Simulation summary

## Ti6Co5 [Cmmm, orthorhombic]
r2SCAN meta-GGA results
nearest neighbours (Ti–Co): 2.52 Å

## Ba8PdBi5 [I-4, tetragonal]
r2SCAN+rVV10 results
nearest neighbours (Ba–Pd): 3.39 Å
nearest neighbours (Ba–Bi): 3.50 Å

## Au2SnBi [R3m]
r2SCAN+rVV10 results
nearest neighbours (Au–Sn): 2.80 Å
nearest neighbours (Au–Bi): 2.95 Å

## C16H13NO4S [P-1, triclinic]
r2SCAN+rVV10 results
nearest neighbours (H–N): 1.02 Å
nearest neighbours (C–H): 1.08 Å
nearest neighbours (C–O): 1.21 Å
nearest neighbours (C–C): 1.36 Å
nearest neighbours (O–S): 1.43 Å

## BaSrLuBiO6 [Pc, monoclinic]
r2SCAN meta-GGA results
nearest neighbours (Bi–O): 2.10 Å
nearest neighbours (Lu–O): 2.18 Å
nearest neighbours (Sr–O): 2.58 Å
nearest neighbours (Ba–O): 2.67 Å

## Ra3MgTaNbO9 [P3m1]
r2SCAN meta-GGA results
nearest neighbours (Nb–O): 1.93 Å
nearest neighbours (Ta–O): 1.94 Å
nearest neighbours (Mg–O): 2.16 Å
nearest neighbours (Ra–O): 2.92 Å

## GdTbCu2O2Te2 [P4mm]
r2SCAN meta-GGA results
nearest neighbours (Tb–O): 2.27 Å
nearest neighbours (Gd–O): 2.29 Å
nearest neighbours (Cu–Te): 2.65 Å

## Mo4Al3 [I4/mmm, tetragonal]
r2SCAN meta-GGA results
nearest neighbours (Mo–Mo): 2.66 Å
nearest neighbours (Al–Al): 2.73 Å
nearest neighbours (Mo–Al): 2.74 Å